DFT results

Calculations on YCo2Sb2 [I4/mmm] with PET-OMat-S (machine-learned potential) yield a conventional cell volume (10 atoms) of 194.9 Å³ and a volume per atom of 19.49 Å³.
With PET-OMat-S (machine-learned potential), we obtain for In$_{3}$ScAl$_{2}$N$_{6}$ [P31m, #157] a unit-cell volume of 166.3 Å³ and a number of atoms in the cell of 12.
Calculations on Ca$_{2}$ScTaO$_{6}$ [I4/m, #87] with PBEsol yield a unit cell volume of 243.9 Å³ and a number of formula units Z of 2.
With r2SCAN+rVV10, we obtain for MgBr$_{2}$ [Fd$\bar{3}$m, #227] a volume of the unit cell of 1271 Å³ and a number of atoms in the cell of 48.